Simulation summary

r2SCAN run on Ta5Mo4Fe (P4/mmm) finished: B0 = 232 GPa